DFT results

Task: estimate the LDA result for Fe$_2$Co (Cmmm, no. 65).
Answer: unit cell volume (Z = 4) 127.0 Å³

Task: estimate the r2SCAN+U+rVV10 result for VI$_3$ (P-1, no. 2).
Answer: unit-cell volume 281.6 Å³, number of formula units Z 2 and volume per atom 35.20 Å³

Task: estimate the r2SCAN result for ZnBe$_5$Te$_6$ (P3m1, no. 156).
Answer: unit cell volume 283.3 Å³ and number of atoms in the cell 12

Q: What does r2SCAN+D4 give for Hf$_3$Te$_2$ (I4/mmm, no. 139)?
A: The unit-cell volume (Z = 2) is 251.8 Å³ and the volume per atom is 25.18 Å³.

Task: estimate the r2SCAN+D3(BJ) result for ordered TaSe$_{1.25}$S$_{0.75}$ (Cm, no. 8).
Answer: conventional cell volume 516.3 Å³ and number of atoms in the cell 24

Task: estimate the r2SCAN result for half-Heusler ScPdBi (F-43m, no. 216).
Answer: unit cell volume (Z = 4) 271.9 Å³

Q: What does PBEsol give for In6SbAs5 (P31m)?
A: The unit cell volume (Z = 1) is 350.9 Å³ and the volume per atom is 29.24 Å³.

Q: What does PBEsol+D3(BJ) give for rock-salt LaS (Fm-3m)?
A: The unit-cell volume (8 atoms) is 189.6 Å³.

Task: estimate the MACE-MPA-0 (machine-learned potential) result for γ-MnO$_2$ (C2/m, no. 12) (remark: not the ground state).
Answer: conventional cell volume (18 atoms) 187.5 Å³ and volume per atom 10.42 Å³

Q: What does PBEsol give for ZrNi$_2$Si$_2$ (I4/mmm, no. 139)?
A: The unit cell volume is 134.1 Å³ and the number of atoms in the cell is 10.

Q: What does r2SCAN+rVV10 give for LaAsSe (Pnma, no. 62)?
A: The conventional cell volume is 617.3 Å³ and the number of atoms in the cell is 24.

Task: estimate the r2SCAN result for Mg3Ti5N4 (P63/mmc).
Answer: conventional cell volume 312.7 Å³, number of formula units Z 2 and volume per atom 13.03 Å³